compound & symmetry & functional & result \\
\hline
Hf$_{4}$TiCN$_{4}$ & R3m, no. 160 & SevenNet-0 (machine-learned potential) & unit cell volume (hexagonal axes, 30 atoms) 342.0 Å³; volume per atom 11.40 Å³ \\
In$_{2}$SeS & R3m, no. 160 & r2SCAN & unit-cell volume (hexagonal axes) 299.4 Å³; number of formula units Z 3; volume per atom 24.95 Å³ \\
TiPdP & Pnma & SevenNet-l3i5 (machine-learned potential) & cell volume (12 atoms) 175.5 Å³ \\
Tl2Mn3Br8 & C2/m & r²SCAN+U+rVV10 & unit cell volume 820.6 Å³; number of formula units Z 2 \\
HgZnGe2Bi4 & I-4 & HSE12s & conventional cell volume 532.1 Å³; number of atoms in the cell 16 \\
InB$_{3}$N$_{2}$Sb$_{2}$ & Pmm2, no. 25 & rev-vdW-DF2 & cell volume 134.4 Å³; number of atoms in the cell 8 \\
Ti$_{3}$Sn$_{2}$Sb$_{2}$ & C2/m, no. 12 & PET-OMat-S (machine-learned potential) & unit cell volume (Z = 2) 322.8 Å³; volume per atom 23.06 Å³ \\
C$_{8}$H$_{15}$B$_{9}$O$_{2}$Ru & P2$_{1}$, no. 4 & r²SCAN+rVV10 & unit cell volume 644.7 Å³; number of formula units Z 2; volume per atom 9.210 Å³ \\
Li2ZnNb4O12 & P1 & r2SCAN & cell volume V (19 atoms) 214.7 Å³ \\
AlPNAs & P$\bar{6}$m2, no. 187 & PBE+D3(BJ) & volume of the conventional unit cell 64.82 Å³; number of formula units Z 1 \\
HfZr2O & Pnna & r²SCAN+rVV10 & cell volume V 282.2 Å³; number of atoms in the cell 16 \\
BiVO$_{4}$ & P2/m, no. 10 & PBE & volume of the unit cell 79.95 Å³; number of formula units Z 1; volume per atom 13.32 Å³ \\
GdTlMo2O8 & P4/nnc & PBE+U & volume of the conventional unit cell (24 atoms) 384.2 Å³ \\
rock salt CaSe & - & PBEsol & unit cell volume (Z = 4) 202.0 Å³ \\
NaBaBiHfO$_{6}$ & F$\bar{4}$3m, no. 216 & r2SCAN & unit cell volume 570.4 Å³; number of formula units Z 4; volume per atom 14.26 Å³ \\
Hf2NbSi2 & P4/mbm & r2SCAN & unit-cell volume 172.3 Å³; number of atoms in the cell 10 \\
MnPSiO & Pmc2$_{1}$, no. 26 & r2SCAN & cell volume 129.6 Å³; number of formula units Z 2 \\
Na2SnBrI3 & I4mm & PBEsol & volume of the unit cell (14 atoms) 591.1 Å³ \\
UNi2In & Fm-3m & LDA & cell volume V (Z = 4) 252.7 Å³ \\
TaNb$_{3}$Mo$_{4}$ & Pmmm, no. 47 & HSE06 & conventional cell volume (8 atoms) 131.8 Å³ \\
KCu$_{3}$S$_{2}$ & P$\bar{3}$m1, no. 164 & HSE06 & cell volume 149.8 Å³; number of atoms in the cell 6 \\
Cd$_{3}$SbCl$_{3}$ & Pm$\bar{3}$m, no. 221 & LDA & conventional cell volume (7 atoms) 169.4 Å³ \\
TaTiRh$_{4}$Al$_{6}$ & I4/mmm, no. 139 & optB88-vdW & conventional cell volume (Z = 2) 347.5 Å³ \\
Pb$_{2}$SSe & P4/mmm, no. 123 & PBEsol & volume of the conventional unit cell (4 atoms) 108.1 Å³ \\